Ge2S3 (Pnma); r²SCAN+rVV10 (remark: without LO-TO splitting); maximum zone-center phonon frequency (no LO-TO splitting) 364 cm-1
tetragonal HfBa<sub>2</sub>Se<sub>4</sub> (I4/mmm); r²SCAN+rVV10 (remark: without LO-TO splitting); maximum zone-center phonon frequency (no LO-TO splitting) 242 cm-1
Zr4Ta4SiGe3 (Amm2); MACE-MPA-0 (machine-learned potential) (remark: without LO-TO splitting); maximum zone-center phonon frequency (no LO-TO splitting) 322 cm-1
pyrite-type SnO<sub>2</sub>; PBEsol+D3 (remark: without LO-TO splitting); maximum zone-center phonon frequency (no LO-TO splitting) 632 cm-1; vs experiment: SnO2 (rutile, P42/mnm): highest zone-centre phonon = 782 cm⁻¹ (single crystal, B2g, Raman active)
tetragonal Ga<sub>4</sub>SiO<sub>4</sub> (I-4); SevenNet-l3i5 (machine-learned potential) (remark: without LO-TO splitting); maximum zone-center phonon frequency (no LO-TO splitting) 415 cm-1
monoclinic In<sub>5</sub>S<sub>7</sub> (C2/m); GGA-PBEsol (remark: without LO-TO splitting); maximum zone-center phonon frequency (no LO-TO splitting) 319 cm-1
rhombohedral TiW<sub>2</sub>Si<sub>2</sub>C<sub>5</sub> (R3m), uniaxially strained by +3% along [0001], zero transverse strain; GGA-PBEsol (remark: without LO-TO splitting); maximum zone-center phonon frequency (no LO-TO splitting) 756 cm-1
orthorhombic MgCa<sub>2</sub>PAs (Cmc2<sub>1</sub>), (010) plane strained biaxially by +2.4%; r²SCAN (remark: without LO-TO splitting); maximum zone-center phonon frequency (no LO-TO splitting) 334 cm-1